crystal & space group & method & remark & strongest infrared line in HSE06 [cm⁻¹] \\
\hline
Rb$_2$TiO$_3$ (rubidium metatitanate) & Cmce & HSE06 & with a line 81% as strong at 728 cm⁻¹ & 660 \\